According to r2SCAN, Cr3FeAl2 (space group P4mm) has a mean spins with what they induce (Fe) of 2.57 μB.

According to r2SCAN, Hf2MnGa2 (space group C2/m) (remark: With all its spins parallel, the crystal lies 73 meV per spin above this order in r2SCAN, which is far more than in the model. So its spins don't follow the model, and none of these values can be relied on) has a mean spins with what they induce (Mn) of 3.38 μB.

According to r2SCAN+U, Li2RaMnV2O8 (space group P-3) has a mean spins with what they induce (Mn) of 5 μB.

At the r2SCAN level, Mg30NiMnO32 (space group P4/mmm) shows a mean spins with what they induce (Ni) of 1.92 μB and a mean spins with what they induce (Mn) of 4.91 μB.

According to r2SCAN, NbV2Ga4 (space group I4/mmm) (remark: The state that began with all its spins parallel has lost its moments, and lies 128 meV per spin above this order in r2SCAN, which is far less than parallel spins do in the model. So its spins don't follow the model, and none of these values can be relied on) has a mean spins with what they induce (V) of 1.6 μB.

At the r2SCAN level, Cs2Ni3RhF12 (space group R-3m) shows a mean spins with what they induce (Ni) of 1.66 μB.

According to r2SCAN, Sc4TiPd5 (space group P4/mmm) has a mean spins with what they induce (Ti) of 0.87 μB.

At the r2SCAN level, Ti2PdAl (space group P4/mmm) shows a mean spins with what they induce (Ti) of 0.89 μB.

At the r2SCAN level, CaMn2AsN (space group Cmcm) shows a mean spins with what they induce (Mn) of 4.04 μB.

At the r2SCAN level, SrCr2P2 (space group I4/mmm) shows a mean spins with what they induce (Cr) of 2.92 μB.

According to r2SCAN+U, VSb(PO4)2 (space group P21/m) has a mean spins with what they induce (V) of 2 μB.

According to r2SCAN, CaBiOsO6 (space group P-31c) has a mean spins with what they induce (Os) of 0.99 μB.

According to r2SCAN+U, Rb2GeVF6 (space group Fm-3m) has a mean spins with what they induce (V) of 3 μB.

According to r2SCAN, NiIrO4 (space group I41md) has a mean spins with what they induce (Ni) of 1.08 μB.

According to r2SCAN, Ag3Cd4F12 (space group Im-3) has a mean spins with what they induce (Ag) of 0.33 μB.

At the r2SCAN+U level, Ca2TiMoO6 (space group P21/c) shows a mean spins with what they induce (Mo) of 2 μB.